Computed values

[PBEsol] HfMo2N3 in No. 164: cell volume V = 62.11 Å³, number of atoms in the cell = 6
[r2SCAN+rVV10] RbB5C in No. 83: cell volume V = 289.8 Å³, number of atoms in the cell = 28